Calculated properties

VB2O4 (Pccn) | r2SCAN+U | calculated density: 3.88 g/cc | formation energy with respect to competing phases: 168 meV atom⁻¹
MgBa2Se3 (Pnma) | r2SCAN+rVV10 | calculated density: 4.85 g/cc | formation energy with respect to competing phases: -8 meV atom⁻¹ | crystal binding energy relative to isolated atoms: 4.49 eV atom⁻¹
Ba2Ge2Te5 (Pna21) | r2SCAN+rVV10 | calculated density: 5.69 g/cc | formation energy with respect to competing phases: -30 meV atom⁻¹ | crystal binding energy relative to isolated atoms: 3.82 eV atom⁻¹ [lab value: density 5.746 g/cm³ (orthorhombic, X-ray density)]
YSbO2S (P3m1) | HSE06 | calculated density: 5.463 g/cc | average distance from each atom to its closest neighbor: 2.319 angstrom | lattice parameter a: 3.817 angstrom | c: 6.617 angstrom | average nearest-neighbor distance at the 4-coordinate Sb site: 2.233 angstrom
MgHfO3 (magnesium hafnate) (R-3) | r2SCAN | calculated density: 7.27 g/cc | formation energy with respect to competing phases: 56 meV atom⁻¹ | crystal binding energy relative to isolated atoms: 6.73 eV atom⁻¹
Pd9BaCs5Se12 (Fmm2) | r2SCAN | calculated density: 5.80 g/cc | formation energy with respect to competing phases: 43 meV atom⁻¹ | crystal binding energy relative to isolated atoms: 3.58 eV atom⁻¹ | density of states at the Fermi level: 0.35 per eV per atom
Sc4Bi3Se (Cmmm) | r2SCAN+rVV10 | calculated density: 7.32 g/cc | formation energy with respect to competing phases: 43 meV atom⁻¹ | crystal binding energy relative to isolated atoms: 4.47 eV atom⁻¹ | density of states at the Fermi level: 0.33 per eV per atom
TaAuSbS5 (C2/m) | r2SCAN+rVV10 | calculated density: 6.28 g/cc | formation energy with respect to competing phases: 110 meV atom⁻¹ | crystal binding energy relative to isolated atoms: 4.27 eV atom⁻¹
ZrNiSe5 (P-1) | r2SCAN+rVV10 | calculated density: 5.64 g/cc | formation energy with respect to competing phases: 29 meV atom⁻¹ | crystal binding energy relative to isolated atoms: 4.32 eV atom⁻¹ | density of states at the Fermi level: 0.09 per eV per atom
MoW2Te6 (P-6m2) | r2SCAN+rVV10 | calculated density: 8.54 g/cc
non-crystalline Ga-In-O (cation ratio Ga:In = 57:43) | r2SCAN+rVV10 (remark: a learned potential made the glass) | mass density (ρ): 6.065 g/cc | E-modulus: 115.342 GPa | average cation coordination number: 5.071 | mean nearest-neighbour bond distance: 2.020 angstrom | formation energy E_f: -1.916 eV atom⁻¹
NiAsO3 (P1) | r2SCAN+U | calculated density: 5.02 g/cc | formation energy with respect to competing phases: 55 meV atom⁻¹
LiMgGeNbO6 (R3) | PBEsol | calculated density: 4.86 g/cc | formation energy with respect to competing phases: 58 meV atom⁻¹
V5ScSi5 (C2/m) | r2SCAN | calculated density: 4.88 g/cc
Bi2Ba2O7 (Imma) | r2SCAN+rVV10 | calculated density: 7.48 g/cc | formation energy with respect to competing phases: -11 meV atom⁻¹ | crystal binding energy relative to isolated atoms: 4.58 eV atom⁻¹
CsCu5O3 (P-3m1) | r2SCAN+U+rVV10 | calculated density: 5.57 g/cc | formation energy with respect to competing phases: 34 meV atom⁻¹
non-crystalline Ga0.48Zn0.23In0.22Sn0.07Ox | r2SCAN+rVV10 (remark: a learned potential made the glass) | mass density (ρ): 5.793 g/cc | E-modulus: 105 GPa | average cation coordination number: 4.76 | mean nearest-neighbour bond distance: 1.990 angstrom | formation energy E_f: -1.85 eV atom⁻¹
Ac2Sb3O9H3 (Pnma) | r2SCAN | calculated density: 6.49 g/cc | formation energy with respect to competing phases: 319 meV atom⁻¹ | crystal binding energy relative to isolated atoms: 4.52 eV atom⁻¹
MoSc (Pm-3m) | r2SCAN | calculated density: 6.23 g/cc | crystal binding energy relative to isolated atoms: 4.40 eV atom⁻¹ | density of states at the Fermi level: 1.416 per eV per atom
non-crystalline indium tin gallium oxide (Sn/(In+Sn+Ga) = 0.32, Ga/(In+Sn+Ga) = 0.31) | r2SCAN+rVV10 (remark: a learned potential made the glass) | mass density (ρ): 6.292 g/cc | E-modulus: 114.993 GPa | average cation coordination number: 5.384 | mean nearest-neighbour bond distance: 2.057 angstrom | formation energy E_f: -1.832 eV atom⁻¹
Mg3N2 (trimagnesium dinitride) (P63/mmc) | r2SCAN | calculated density: 2.68 g/cc | crystal binding energy relative to isolated atoms: 3.80 eV atom⁻¹ [lab value: Mg3N2 (Ia-3): cohesive energy 439.58 kcal/mol, or 3.8124 eV per atom (0 K); Mg3N2 (body-centred cubic, Ia-3): density 2.71 g/cm³]
BiCsS2 (R3m) | PBEsol | calculated density: 5.676 g/cc | average distance from each atom to its closest neighbor: 2.984 angstrom | lattice parameter a: 4.133 angstrom | c: 24.08 angstrom | average nearest-neighbor distance at the 6-coordinate Cs site: 3.431 angstrom
Ni7Hg (Fm-3m) | r2SCAN | calculated density: 10.83 g/cc | average distance from each atom to its closest neighbor: 2.550 angstrom | lattice parameter a: 7.211 angstrom | average nearest-neighbor distance at the 12-coordinate Hg site: 2.550 angstrom
ScInN2 (P-3m1), no spin | r2SCAN | calculated density: 6.50 g/cc | crystal binding energy relative to isolated atoms: 5.05 eV atom⁻¹
CuAlPt2W2 (P21/m), 2/2 superlattice | r2SCAN | calculated density: 15.98 g/cc | average distance from each atom to its closest neighbor: 2.641 angstrom | lattice parameter a: 5.463 angstrom | lattice parameter b: 2.747 angstrom | c: 11.75 angstrom | lattice parameter β (conventional cell): 90.88 °
amorphous Hf75Si25 oxynitride with 50% N | r2SCAN+rVV10 (remark: a learned potential made the glass) | mass density (ρ): 8.41 g/cc
Bi2Zn2Sr (I4/mmm) | r2SCAN | calculated density: 7.718 g/cc | average distance from each atom to its closest neighbor: 2.867 angstrom | lattice parameter a: 5.035 angstrom | c: 10.80 angstrom | Sr–neighbour distance averaged over the 16 closest atoms: 3.723 angstrom
BeCu4 (I4/mmm) | r2SCAN | calculated density: 8.15 g/cc | formation energy with respect to competing phases: 12 meV atom⁻¹ | density of states at the Fermi level: 0.28 per eV per atom
non-crystalline Zn0.66Si0.22Ga0.12Ox | r2SCAN+rVV10 (remark: a learned potential made the glass) | mass density (ρ): 4.62 g/cc
a-Zr–Cu (65 at.% Zr and 35 at.% Cu) | r2SCAN (remark: a learned potential made the glass) | mass density (ρ): 7.07 g/cc
SnZn3Se4 (I-42m) | HSE06 | calculated density: 4.948 g/cc | average distance from each atom to its closest neighbor: 2.536 angstrom | lattice parameter a: 6.000 angstrom | c: 11.76 angstrom | average nearest-neighbor distance at the 3-coordinate Se site: 2.498 angstrom
TiTa4B6 (Cmmm) | r2SCAN | calculated density: 12.02 g/cc | formation energy with respect to competing phases: 12 meV atom⁻¹ | crystal binding energy relative to isolated atoms: 7.63 eV atom⁻¹ | density of states at the Fermi level: 0.18 per eV per atom